Calculations on MnCo2Na3O6 in C2/m, monoclinic with r2SCAN+U yield a density of states effective mass for electrons of 6.1 mₑ, a conduction-band effective DOS at room temperature of 3.8e+20 per cm³, a CB1–CB2 separation within the CBM spin channel of 0.29 eV, a hole effective mass mh* of 16 mₑ, a hole density-of-states effective mass of 16 mₑ and an effective density of states in the valence band at room temperature of 1.6e+21 per cm³. With r2SCAN+rVV10, we obtain for C5H15B10IO2 in P-1, triclinic a density of states effective mass for electrons of 6.1 mₑ, a conduction-band effective DOS at room temperature of 3.8e+20 per cm³, an E_CB2 − E_CB1 of 0.04 eV, a hole density-of-states effective mass of 20 mₑ, an effective density of states in the valence band at room temperature of 2.3e+21 per cm³ and a VB1–VB2 splitting of 0.03 eV.